Calculated properties

Crystal  Functional  Remark  Result
ZnSeTe (Te fraction 0.5)/ZnSe heterojunction, (001) orientation, at the in-plane lattice constant of GaAs  HSE06 + SOC  -  conduction band offset of ZnSe with respect to ZnSe₀.₅Te₀.₅ -0.347 eV; valence band offset of ZnSe₀.₅Te₀.₅ with respect to ZnSe 0.750 eV; calculated Eg(ZnSe₀.₅Te₀.₅) 1.92 eV; calculated Eg(ZnSe) 2.32 eV
SiGe (Ge fraction 0.375)/Ge heterojunction, (001) orientation, at the in-plane lattice constant of Si₀.₆₂₅Ge₀.₃₇₅  HSE06 + SOC  -  conduction band offset of Ge with respect to Si₀.₆₂₅Ge₀.₃₇₅ 0.313 eV; valence band offset of Si₀.₆₂₅Ge₀.₃₇₅ with respect to Ge -0.654 eV; calculated Eg(Si₀.₆₂₅Ge₀.₃₇₅) 0.990 eV; calculated Eg(Ge) 0.649 eV
HgCdS (Hg fraction 0.25)/CdS heterojunction, (110) orientation, at the in-plane lattice constant of InP  HSE06 + SOC  -  conduction band offset of CdS with respect to Hg₀.₂₅Cd₀.₇₅S 0.317 eV; valence band offset of Hg₀.₂₅Cd₀.₇₅S with respect to CdS 0.170 eV; calculated Eg(Hg₀.₂₅Cd₀.₇₅S) 1.600 eV; calculated Eg(CdS) 2.087 eV
MgSSe (Se fraction 0.125)/GaPSb (Sb fraction 0.5) heterojunction, (110) orientation, at the in-plane lattice constant of Si₀.₀₃₁₂₅Ge₀.₉₆₈₇₅  HSE06 + SOC  this method failed a lab check: barrier for electrons  conduction band offset of GaP₀.₅Sb₀.₅ with respect to MgS₀.₈₇₅Se₀.₁₂₅ -0.406 eV
Si0.34375Ge0.65625/Ge0.9375Sn0.0625 on Ge(001)  HSE06 + SOC  -  conduction band offset of Ge₀.₉₃₇₅Sn₀.₀₆₂₅ with respect to Si₀.₃₄₃₇₅Ge₀.₆₅₆₂₅ 0.137 eV; valence band offset of Si₀.₃₄₃₇₅Ge₀.₆₅₆₂₅ with respect to Ge₀.₉₃₇₅Sn₀.₀₆₂₅ -0.329 eV; calculated Eg(Si₀.₃₄₃₇₅Ge₀.₆₅₆₂₅) 0.737 eV; calculated Eg(Ge₀.₉₃₇₅Sn₀.₀₆₂₅) 0.546 eV
InGaAs (In fraction 0.125)/MgS heterojunction, (110) orientation, at the in-plane lattice constant of GaAs  HSE06 + SOC  this method failed a lab check: barrier for electrons  conduction band offset of MgS with respect to In₀.₁₂₅Ga₀.₈₇₅As 0.697 eV
SiSn (Sn fraction 0.03125)/SiGe (Ge fraction 0.53125) heterojunction, (001) orientation, at the in-plane lattice constant of Si  HSE06 + SOC  -  conduction band offset of Si₀.₄₆₈₇₅Ge₀.₅₃₁₂₅ with respect to Si₀.₉₆₈₇₅Sn₀.₀₃₁₂₅ 0.199 eV; valence band offset of Si₀.₉₆₈₇₅Sn₀.₀₃₁₂₅ with respect to Si₀.₄₆₈₇₅Ge₀.₅₃₁₂₅ -0.412 eV; calculated Eg(Si₀.₉₆₈₇₅Sn₀.₀₃₁₂₅) 0.971 eV; calculated Eg(Si₀.₄₆₈₇₅Ge₀.₅₃₁₂₅) 0.758 eV
β-(Al₀.₂₅Ga₀.₇₅)₂O₃/β-(Al₀.₇₅Ga₀.₂₅)₂O₃ heterojunction, (010) orientation, at the in-plane lattice constant of β-Al₀.₂₅Ga₁.₇₅O₃  a dielectric-dependent hybrid + SOC  -  conduction band offset of β-(Al0.75Ga0.25)2O3 with respect to β-(Al0.25Ga0.75)2O3 0.993 eV; calculated Eg(β-(Al0.25Ga0.75)2O3) 5.51 eV; calculated Eg(β-(Al0.75Ga0.25)2O3) 6.71 eV
GaP/GaPSb (Sb fraction 0.0625) heterojunction, (001) orientation, at the in-plane lattice constant of GaP  HSE06 + SOC  -  conduction band offset of GaP₀.₉₃₇₅Sb₀.₀₆₂₅ with respect to GaP -0.0517 eV; valence band offset of GaP with respect to GaP₀.₉₃₇₅Sb₀.₀₆₂₅ -0.275 eV; calculated Eg(GaP) 2.22 eV; calculated Eg(GaP₀.₉₃₇₅Sb₀.₀₆₂₅) 1.89 eV
GaSb/InGaSb (In fraction 0.1875) heterojunction, (001) orientation, at the in-plane lattice constant of GaSb  HSE06 + SOC  -  conduction band offset of In₀.₁₈₇₅Ga₀.₈₁₂₅Sb with respect to GaSb -0.098 eV; valence band offset of GaSb with respect to In₀.₁₈₇₅Ga₀.₈₁₂₅Sb -0.065 eV; calculated Eg(GaSb) 0.589 eV; calculated Eg(In₀.₁₈₇₅Ga₀.₈₁₂₅Sb) 0.425 eV
GaAsP (P fraction 0.9375)/InGaP (In fraction 0.25) heterojunction, (001) orientation, at the in-plane lattice constant of GaAs₀.₀₆₂₅P₀.₉₃₇₅  HSE06 + SOC  -  conduction band offset of In₀.₂₅Ga₀.₇₅P with respect to GaAs₀.₀₆₂₅P₀.₉₃₇₅ -0.055 eV; valence band offset of GaAs₀.₀₆₂₅P₀.₉₃₇₅ with respect to In₀.₂₅Ga₀.₇₅P -0.075 eV; calculated Eg(GaAs₀.₀₆₂₅P₀.₉₃₇₅) 2.181 eV; calculated Eg(In₀.₂₅Ga₀.₇₅P) 2.050 eV
BaSnO₃/BaZrO₃ heterojunction, (001) orientation, at the in-plane lattice constant of BaSnO₃  a dielectric-dependent hybrid + SOC  this method failed a lab check: barrier for electrons  conduction band offset of BaZrO₃ with respect to BaSnO₃ 2.34 eV
InGaP (In fraction 0.5)/In₀.₁₂₅Al₀.₅Ga₀.₃₇₅As₀.₄₃₇₅P₀.₅₆₂₅ heterojunction, (001) orientation, at the in-plane lattice constant of GaAs  HSE06 + SOC  -  conduction band offset of In₀.₁₂₅Al₀.₅Ga₀.₃₇₅As₀.₄₃₇₅P₀.₅₆₂₅ with respect to In₀.₅Ga₀.₅P -0.00992 eV; valence band offset of In₀.₅Ga₀.₅P with respect to In₀.₁₂₅Al₀.₅Ga₀.₃₇₅As₀.₄₃₇₅P₀.₅₆₂₅ -0.00346 eV; calculated Eg(In₀.₅Ga₀.₅P) 1.94 eV; calculated Eg(In₀.₁₂₅Al₀.₅Ga₀.₃₇₅As₀.₄₃₇₅P₀.₅₆₂₅) 1.93 eV
ZnSe/GaAsP (P fraction 0.0625) heterojunction, (110) orientation, at the in-plane lattice constant of Ge  HSE06 + SOC  this method failed a lab check: barrier for electrons  conduction band offset of GaAs₀.₉₃₇₅P₀.₀₆₂₅ with respect to ZnSe -0.040 eV
AlGaP (Al fraction 0.3125)/AlP heterojunction, (001) orientation, at the in-plane lattice constant of GaP  HSE06 + SOC  -  conduction band offset of AlP with respect to Al₀.₃₁₂₅Ga₀.₆₈₇₅P -0.428 eV; valence band offset of Al₀.₃₁₂₅Ga₀.₆₈₇₅P with respect to AlP 0.415 eV; calculated Eg(Al₀.₃₁₂₅Ga₀.₆₈₇₅P) 2.218 eV; calculated Eg(AlP) 2.204 eV
InAlP (In fraction 0.5625)/In₀.₂₅Ga₀.₇₅As₀.₃₇₅P₀.₆₂₅ heterojunction, (001) orientation, at the in-plane lattice constant of GaAs  HSE06 + SOC  -  conduction band offset of In₀.₂₅Ga₀.₇₅As₀.₃₇₅P₀.₆₂₅ with respect to In₀.₅₆₂₅Al₀.₄₃₇₅P -0.114 eV; valence band offset of In₀.₅₆₂₅Al₀.₄₃₇₅P with respect to In₀.₂₅Ga₀.₇₅As₀.₃₇₅P₀.₆₂₅ -0.455 eV; calculated Eg(In₀.₅₆₂₅Al₀.₄₃₇₅P) 2.203 eV; calculated Eg(In₀.₂₅Ga₀.₇₅As₀.₃₇₅P₀.₆₂₅) 1.634 eV
Ge/SiGe (Ge fraction 0.8125) heterojunction, (001) orientation, at the in-plane lattice constant of Si₀.₁₈₇₅Ge₀.₈₁₂₅  HSE06 + SOC  -  conduction band offset of Si₀.₁₈₇₅Ge₀.₈₁₂₅ with respect to Ge 0.0233 eV; valence band offset of Ge with respect to Si₀.₁₈₇₅Ge₀.₈₁₂₅ 0.193 eV; calculated Eg(Ge) 0.710 eV; calculated Eg(Si₀.₁₈₇₅Ge₀.₈₁₂₅) 0.926 eV
InAs0.0625P0.9375/In0.625Al0.375P0.6875Sb0.3125 on InAs(110)  HSE06 + SOC  -  conduction band offset of In₀.₆₂₅Al₀.₃₇₅P₀.₆₈₇₅Sb₀.₃₁₂₅ with respect to InAs₀.₀₆₂₅P₀.₉₃₇₅ 0.485 eV; valence band offset of InAs₀.₀₆₂₅P₀.₉₃₇₅ with respect to In₀.₆₂₅Al₀.₃₇₅P₀.₆₈₇₅Sb₀.₃₁₂₅ -0.405 eV; calculated Eg(InAs₀.₀₆₂₅P₀.₉₃₇₅) 0.803 eV; calculated Eg(In₀.₆₂₅Al₀.₃₇₅P₀.₆₈₇₅Sb₀.₃₁₂₅) 0.883 eV
InP/Al0.5Ga0.5P0.25Sb0.75 on InP(001)  HSE06 + SOC  -  conduction band offset of Al₀.₅Ga₀.₅P₀.₂₅Sb₀.₇₅ with respect to InP 0.659 eV; valence band offset of InP with respect to Al₀.₅Ga₀.₅P₀.₂₅Sb₀.₇₅ -0.791 eV; calculated Eg(InP) 1.384 eV; calculated Eg(Al₀.₅Ga₀.₅P₀.₂₅Sb₀.₇₅) 1.252 eV
InP/In₀.₄₃₇₅Al₀.₀₆₂₅Ga₀.₅P₀.₆₂₅Sb₀.₃₇₅ heterojunction, (001) orientation, at the in-plane lattice constant of InP  HSE06 + SOC  -  conduction band offset of In₀.₄₃₇₅Al₀.₀₆₂₅Ga₀.₅P₀.₆₂₅Sb₀.₃₇₅ with respect to InP 0.272 eV; valence band offset of InP with respect to In₀.₄₃₇₅Al₀.₀₆₂₅Ga₀.₅P₀.₆₂₅Sb₀.₃₇₅ -0.561 eV; calculated Eg(InP) 1.384 eV; calculated Eg(In₀.₄₃₇₅Al₀.₀₆₂₅Ga₀.₅P₀.₆₂₅Sb₀.₃₇₅) 1.096 eV
AlP/AlAsP (P fraction 0.4375) heterojunction, (001) orientation, at the in-plane lattice constant of GaP  HSE06 + SOC  -  conduction band offset of AlAs₀.₅₆₂₅P₀.₄₃₇₅ with respect to AlP 0.0588 eV; valence band offset of AlP with respect to AlAs₀.₅₆₂₅P₀.₄₃₇₅ -0.457 eV; calculated Eg(AlP) 2.20 eV; calculated Eg(AlAs₀.₅₆₂₅P₀.₄₃₇₅) 1.81 eV
In0.625Ga0.375As/In0.75Ga0.25As0.3125P0.6875 on InP(001)  HSE06 + SOC  -  conduction band offset of In₀.₇₅Ga₀.₂₅As₀.₃₁₂₅P₀.₆₈₇₅ with respect to In₀.₆₂₅Ga₀.₃₇₅As 0.277 eV; valence band offset of In₀.₆₂₅Ga₀.₃₇₅As with respect to In₀.₇₅Ga₀.₂₅As₀.₃₁₂₅P₀.₆₈₇₅ 0.278 eV; calculated Eg(In₀.₆₂₅Ga₀.₃₇₅As) 0.536 eV; calculated Eg(In₀.₇₅Ga₀.₂₅As₀.₃₁₂₅P₀.₆₈₇₅) 1.09 eV
InGaAs (In fraction 0.5625)/In₀.₁₈₇₅Al₀.₈₁₂₅As₀.₅Sb₀.₅ heterojunction, (001) orientation, at the in-plane lattice constant of In₀.₆₂₅Al₀.₃₇₅As  HSE06 + SOC  -  conduction band offset of In₀.₁₈₇₅Al₀.₈₁₂₅As₀.₅Sb₀.₅ with respect to In₀.₅₆₂₅Ga₀.₄₃₇₅As 1.05 eV; valence band offset of In₀.₅₆₂₅Ga₀.₄₃₇₅As with respect to In₀.₁₈₇₅Al₀.₈₁₂₅As₀.₅Sb₀.₅ -0.0298 eV; calculated Eg(In₀.₅₆₂₅Ga₀.₄₃₇₅As) 0.540 eV; calculated Eg(In₀.₁₈₇₅Al₀.₈₁₂₅As₀.₅Sb₀.₅) 1.56 eV
Hg₀.₀₆₂₅Zn₀.₃₇₅Cd₀.₅₆₂₅S₀.₁₈₇₅Se₀.₈₁₂₅/Hg₀.₅Cd₀.₅S₀.₆₈₇₅Se₀.₃₁₂₅ heterojunction, (001) orientation, at the in-plane lattice constant of InP  HSE06 + SOC  -  conduction band offset of Hg₀.₅Cd₀.₅S₀.₆₈₇₅Se₀.₃₁₂₅ with respect to Hg₀.₀₆₂₅Zn₀.₃₇₅Cd₀.₅₆₂₅S₀.₁₈₇₅Se₀.₈₁₂₅ -0.678 eV; valence band offset of Hg₀.₀₆₂₅Zn₀.₃₇₅Cd₀.₅₆₂₅S₀.₁₈₇₅Se₀.₈₁₂₅ with respect to Hg₀.₅Cd₀.₅S₀.₆₈₇₅Se₀.₃₁₂₅ -0.035 eV; calculated Eg(Hg₀.₀₆₂₅Zn₀.₃₇₅Cd₀.₅₆₂₅S₀.₁₈₇₅Se₀.₈₁₂₅) 1.612 eV; calculated Eg(Hg₀.₅Cd₀.₅S₀.₆₈₇₅Se₀.₃₁₂₅) 0.899 eV
In₀.₁₈₇₅Al₀.₆₈₇₅Ga₀.₁₂₅P/AlP heterojunction, (110) orientation, at the in-plane lattice constant of In₀.₁₈₇₅Al₀.₆₈₇₅Ga₀.₁₂₅P  HSE06 + SOC  -  conduction band offset of AlP with respect to In₀.₁₈₇₅Al₀.₆₈₇₅Ga₀.₁₂₅P -0.171 eV; valence band offset of In₀.₁₈₇₅Al₀.₆₈₇₅Ga₀.₁₂₅P with respect to AlP 0.134 eV; calculated Eg(In₀.₁₈₇₅Al₀.₆₈₇₅Ga₀.₁₂₅P) 2.21 eV; calculated Eg(AlP) 2.17 eV
ZnCdSe (Zn fraction 0.8125)/HgMgS (Hg fraction 0.0625) heterojunction, (001) orientation, at the in-plane lattice constant of GaAs  HSE06 + SOC  -  conduction band offset of Hg₀.₀₆₂₅Mg₀.₉₃₇₅S with respect to Zn₀.₈₁₂₅Cd₀.₁₈₇₅Se 0.362 eV; valence band offset of Zn₀.₈₁₂₅Cd₀.₁₈₇₅Se with respect to Hg₀.₀₆₂₅Mg₀.₉₃₇₅S 1.381 eV; calculated Eg(Zn₀.₈₁₂₅Cd₀.₁₈₇₅Se) 2.067 eV; calculated Eg(Hg₀.₀₆₂₅Mg₀.₉₃₇₅S) 3.809 eV
Al₀.₅₆₂₅Ga₀.₄₃₇₅As₀.₁₈₇₅P₀.₈₁₂₅/Al₀.₃₁₂₅Ga₀.₆₈₇₅As₀.₂₅P₀.₇₅ heterojunction, (001) orientation, at the in-plane lattice constant of GaP  HSE06 + SOC  -  conduction band offset of Al₀.₃₁₂₅Ga₀.₆₈₇₅As₀.₂₅P₀.₇₅ with respect to Al₀.₅₆₂₅Ga₀.₄₃₇₅As₀.₁₈₇₅P₀.₈₁₂₅ 0.142 eV; valence band offset of Al₀.₅₆₂₅Ga₀.₄₃₇₅As₀.₁₈₇₅P₀.₈₁₂₅ with respect to Al₀.₃₁₂₅Ga₀.₆₈₇₅As₀.₂₅P₀.₇₅ -0.194 eV; calculated Eg(Al₀.₅₆₂₅Ga₀.₄₃₇₅As₀.₁₈₇₅P₀.₈₁₂₅) 2.044 eV; calculated Eg(Al₀.₃₁₂₅Ga₀.₆₈₇₅As₀.₂₅P₀.₇₅) 1.993 eV
ZnTe/CdS0.625Te0.375 on GaSb(001)  HSE06 + SOC  -  conduction band offset of CdS₀.₆₂₅Te₀.₃₇₅ with respect to ZnTe -1.146 eV; valence band offset of ZnTe with respect to CdS₀.₆₂₅Te₀.₃₇₅ 0.485 eV; calculated Eg(ZnTe) 1.959 eV; calculated Eg(CdS₀.₆₂₅Te₀.₃₇₅) 1.297 eV
β-Al0.5Ga1.5O3/β-Al0.75In0.25GaO3 on β-Al0.5Ga1.5O3(010)  a dielectric-dependent hybrid + SOC  -  conduction band offset of β-Al₀.₇₅In₀.₂₅GaO₃ with respect to β-Al₀.₅Ga₁.₅O₃ 0.024 eV; calculated Eg(β-Al₀.₅Ga₁.₅O₃) 5.583 eV; calculated Eg(β-Al₀.₇₅In₀.₂₅GaO₃) 5.611 eV
InGaAs (In fraction 0.75)/In₀.₅Ga₀.₅As₀.₁₈₇₅P₀.₈₁₂₅ heterojunction, (001) orientation, at the in-plane lattice constant of In₀.₅Al₀.₅As  HSE06 + SOC  -  conduction band offset of In₀.₅Ga₀.₅As₀.₁₈₇₅P₀.₈₁₂₅ with respect to In₀.₇₅Ga₀.₂₅As 0.538 eV; valence band offset of In₀.₇₅Ga₀.₂₅As with respect to In₀.₅Ga₀.₅As₀.₁₈₇₅P₀.₈₁₂₅ 0.276 eV; calculated Eg(In₀.₇₅Ga₀.₂₅As) 0.450 eV; calculated Eg(In₀.₅Ga₀.₅As₀.₁₈₇₅P₀.₈₁₂₅) 1.26 eV
InGaAs (In fraction 0.1875)/InAlAs (In fraction 0.3125) heterojunction, (110) orientation, at the in-plane lattice constant of AlAs  HSE06 + SOC  -  conduction band offset of In₀.₃₁₂₅Al₀.₆₈₇₅As with respect to In₀.₁₈₇₅Ga₀.₈₁₂₅As 0.256 eV; valence band offset of In₀.₁₈₇₅Ga₀.₈₁₂₅As with respect to In₀.₃₁₂₅Al₀.₆₈₇₅As 0.297 eV; calculated Eg(In₀.₁₈₇₅Ga₀.₈₁₂₅As) 1.048 eV; calculated Eg(In₀.₃₁₂₅Al₀.₆₈₇₅As) 1.601 eV
AlAs0.5Sb0.5/In0.4375Al0.5625As on InP(001)  HSE06 + SOC  -  conduction band offset of In₀.₄₃₇₅Al₀.₅₆₂₅As with respect to AlAs₀.₅Sb₀.₅ -0.316 eV; valence band offset of AlAs₀.₅Sb₀.₅ with respect to In₀.₄₃₇₅Al₀.₅₆₂₅As 0.277 eV; calculated Eg(AlAs₀.₅Sb₀.₅) 1.566 eV; calculated Eg(In₀.₄₃₇₅Al₀.₅₆₂₅As) 1.528 eV